Computed values

r2SCAN gives Ir3RuO8 [Immm, orthorhombic] an optical absorption per unit volume of a small spherical particle in water between 400 and 700 nm of 17 μm²/μm³ and an optical absorption per unit volume of a small spherical particle in water between 700 and 1350 nm of 14 μm²/μm³.
r2SCAN gives amorphous HfO2 with a crystalline Cu3Pt metal gate, with 2 interfacial O atoms per nm² (remark: a learned potential made the glass; this method failed its lab check) an effective metal work function of 5.283 eV.